Simulation summary

With r²SCAN, we obtain for tetragonal Sc₅Mg₂NiPd₂ (P4/mbm, no. 127) an absorption of a small sphere in water (400 to 700 nm) of 23 μm²/μm³ and an absorption of a small sphere in water (700 to 1350 nm) of 6.1 μm²/μm³.
With r²SCAN, we obtain for tetragonal Y₄Co₃Ga₁₆ (P4/mmm, no. 123) a wavelength (dip in reflectance) of 600 nm and a reflectance (dip in reflectance) of 57 %.
With r²SCAN+rVV10 with HSE06 band edges, we obtain for cubic Li₂Se(110) on cubic GaSb(110) a valence offset (film less substrate) of -2.26 eV and a conduction offset (film less substrate) of 0.804 eV.
Calculations on rhombohedral TaNb₂B₆ (R3̄m, no. 166) with rev-vdW-DF2 yield a density of states within about 0.2 eV of the Fermi level of 0.353 states/eV per atom.
Calculations on an amorphous Si₀.₈Al₀.₂O₁.₉/4H-SiC stack with r²SCAN (remark: a learned potential made the glass) yield an insulator density of 2.26 g/cm³ and an insulator's optical permittivity of 2.17.
Calculations on VFeZn (I4mm) with r²SCAN yield a unscreened plasma energy of free electrons of 3.36 eV, a least unscreened plasma energy over polarisations of 2.57 eV, a lowest plasmon of 14.77 eV, a sunlight absorbed by an opaque piece of 45 %, a daylight through a 10 nm film of 18 % and a width of hyperbolic range of 0.04 eV.
With r²SCAN, we obtain for Ba3Ag2Ga2 (C2/m) an interband ε2 (3 eV) of 8.5 and an interband ε2 (5 eV) of 4.2.
With HSE06, we obtain for CeCoB4 (I4/mmm) a calculated band gap of 0.00 eV.
Calculations on monoclinic Cu₃GeO₂(PO₄)₂ (P2₁/m, no. 11) with r²SCAN yield an energy of formation of -1.68 eV/atom.
With r²SCAN, we obtain for orthorhombic YAu₃Al₂ (Cmmm, no. 65) a states at the Fermi level per eV per atom of its element (Y 4d) of 0.75, a states at the Fermi level per eV per atom of its element (Au 5d) of 0.090 and a states at the Fermi level per eV per atom of its element (Al 3p) of 0.33.
With PBEsol+DMFT, we obtain for a (1 1 0) slab of tetragonal Pd₅Ni (P4/mmm, no. 123) (3.8 Å thick layer) a largest lasting moment of a d shell in the paramagnet of 0.893 μB and a largest instantaneous moment of a d shell of 1.055 μB.
With r²SCAN+rVV10, we obtain for rhombohedral Tb₇CoI₁₂ (R3̄, no. 148) (at T = 300 K) a lattice thermal conductivity within one 100 nm grain (a) of 0.49 W/(m K), a lattice thermal conductivity within one 100 nm grain (b) of 0.49 W/(m K) and a lattice thermal conductivity within one 100 nm grain (c) of 0.54 W/(m K).
Calculations on tetragonal Cu₄AgAl₅ (P4/mmm, no. 123) (ε_[110] = +1.2%, uniaxial) with HSEsol yield a volume of 13.7 Å³/atom.
Calculations on orthorhombic MnIr₂ (Pnma, no. 62) with r²SCAN yield a field gradient Vzz (Mn) of -0.60 ×10²¹ V/m², a quadrupole coupling size (Mn) of 4.82 MHz and a highest NQR line (Mn) of 1.43 MHz.
With PBEsol, we obtain for monoclinic InBiS₂ (P2/c, no. 13) a density of 6.394 g/cm³, a mean distance to the nearest neighbour of 2.626 Å, a lattice constant a of 8.663 Å, a lattice constant b of 3.709 Å, a lattice constant c of 6.467 Å and a β of the conventional cell of 104.1 °.
With r²SCAN, we obtain for KNbO(P2O7) (P21/c) a mean phonon frequency (K) of 103 cm-1, a mean phonon frequency (Nb) of 256 cm-1, a mean phonon frequency (P) of 647 cm-1 and a mean phonon frequency (O) of 501 cm-1.
Calculations on tetragonal Ti₄Ir₅Zn (P4/mmm, no. 123) with r²SCAN yield an interband ε2 (3 eV) of 24 and an interband ε2 (5 eV) of 14.
Calculations on monoclinic HfTi₄C₂N₃ (C2/m, no. 12) with r²SCAN yield a lattice constant a of 9.709 Å, a lattice constant b of 4.333 Å, a lattice constant c of 6.857 Å, a density of 7.073 g/cm³, a mean distance to the nearest neighbour of 2.134 Å and a β of the conventional cell of 134.8 °.
Calculations on monoclinic FrTiTe₂ (C2/c, no. 15) with r²SCAN+rVV10 yield an effective density of valence states at 300 K of 4.9e+20 per cm³, a distance to the next valence band of its spin of 0.00 eV and a distance to the valence top of the other spin of 0.64 eV.
Calculations on orthorhombic TiWPt₂Al₄ (Pmm2, no. 25) (biaxial ε∥ = -3%, (001) plane) with EAM (force field) (remark: doubtful: it relaxed to a cell whose proportions differ from the given one's by over 8%) yield a volume of 16.2 Å³/atom.
Calculations on tetragonal CaMgAu (I4/mmm, no. 139) with r²SCAN yield a calculated band gap of 0.00 eV.
With r²SCAN, we obtain for tetragonal La₂InTe (P4/mmm, no. 123) (remark: the magnetic order is undecided) a largest atomic moment of 0.22 μB, a magnetisation of 0.00 T, a size of the spin polarisation at Fermi level of 0.00 % and a lead of parallel spins over the best other order of -6 meV per magnetic atom.
With RPBE, we obtain for YbP (Fm-3m) an energy of formation of -1.12 eV/atom.
With r²SCAN, we obtain for tetragonal MgMnAu₄ (P4/mmm, no. 123) a plasma frequency of 5.52 eV, a rms Fermi velocity of 7.98 ×10⁵ m/s, a resistivity times mean free path of 14.0 ×10⁻¹⁶ Ω m², a lowest plasma frequency of 4.02 eV, a highest plasma frequency of 6.14 eV and a resistivity times mean free path along best axis of 11.4 ×10⁻¹⁶ Ω m².
Calculations on orthorhombic Sr₂ScGaSe₅ (Cmc2₁, no. 36) (at T = 300 K) with r²SCAN+rVV10 yield a cubic forces at classical thermal displacements percent of harmonic of 20, a four phonon percent of heat carrying phonons scattering of 8 and a tunnelling percent of conductivity of 9.
Calculations on an interstitial H atom neighboring the Zr vacancy in HZO (Pc, no. 7) (long-range-ordered alloy) with PBE0 (remark: v_Zr–H_i(-5) may not be converged) yield a transition level above valence band (-3/-5) of 5.47 eV.
With r²SCAN+U, we obtain for rhombohedral Cs₂TlVF₆ (R3̄m, no. 166) an elastic constant (C11) of 60.1 GPa, an elastic constant (C12) of 28.4 GPa, an elastic constant (C13) of 33.7 GPa, an elastic constant (C33) of 53.7 GPa, an elastic constant (C44) of 20.2 GPa and an elastic constant (C14) of -7.2 GPa.
With r²SCAN+rVV10, we obtain for the (001) surface of wolframite-type MgMoO4 (P2/c) (7.3 Å film) a surface energy of 1.35 J/m2.
Calculations on tetragonal Pt₅InGe (P4/mmm, no. 123) with r²SCAN yield a calculated band gap with spin-orbit coupling of 0.00 eV.
With r²SCAN, we obtain for ZnY2GeO6 (R-3) a lowest optical phonon at the zone centre (negative if imaginary) of 77.65 cm⁻¹.
With r²SCAN+rVV10, we obtain for grossite CaAl₄O₇(100) grown on tetragonal AgAlSe₂(110) a work of separation of 1.05 J/m², a shortest distance across of 1.75 Å and an interface dipole of -1.32 eV.
With PBEsol, we obtain for CaZnGa2Al (I-4m2) a bulk modulus of 67 GPa.